DFT results

* Sn3GeSe4 (space group I4/mmm): MACE-MPA-0 (machine-learned potential) cell volume (32 atoms) 845.2 Å³
* Zr₂Ti₂C₃ (space group C2/m): DFT (r2SCAN) volume of the unit cell 187.6 Å³, number of atoms in the cell 14
* LaBi₂Sc₃O₉ (space group Cm): DFT-PBEsol cell volume V (Z = 2) 404.6 Å³
* rocksalt CsCl (space group Fm3̄m): MACE-MPA-0 (machine-learned potential) cell volume V 349.7 Å³, number of atoms in the cell 8, volume per atom 43.71 Å³
* PtCu₅Ti₄ (space group P3m1): MACE-MPA-0 (machine-learned potential) unit cell volume 144.3 Å³, number of atoms in the cell 10, volume per atom 14.43 Å³
* FeCr2O4 (space group Fd-3m): PBE+U unit cell volume 611.0 Å³, number of atoms in the cell 56, volume per atom 10.91 Å³
* NaLaZr₂O₆ (space group R3): hybrid DFT (HSE06) unit cell volume (hexagonal axes) 406.0 Å³, number of atoms in the cell 30, volume per atom 13.53 Å³
* orthoferrite TbFeO₃: r2SCAN0 unit cell volume (Z = 4) 223.0 Å³, volume per atom 11.15 Å³
* BeCd2MgSe4 (space group Pmm2): DFT-PBEsol cell volume (8 atoms) 195.8 Å³
* Rb₃FeCl₅ (space group I422): r2SCAN+U+rVV10 cell volume 1065 Å³, number of formula units Z 4
* ScRhAu2 (space group P4/mmm): DFT (r2SCAN) volume of the unit cell 66.44 Å³, number of atoms in the cell 4
* tetragonal PbWO₄: rSCAN volume of the unit cell (Z = 4) 353.9 Å³
* LaScO2S (space group P4mm): PET-OMat-S (machine-learned potential) volume of the unit cell 92.84 Å³, number of atoms in the cell 5
* WC-type HfS: DFT-PBEsol unit-cell volume (Z = 1) 33.17 Å³, volume per atom 16.59 Å³
* rhombohedral SnTe: DFT (r2SCAN) conventional cell volume (hexagonal axes, 6 atoms) 197.5 Å³
* FeAl₂Ge (space group P2₁/c): DFT (r2SCAN) conventional cell volume (Z = 4) 240.3 Å³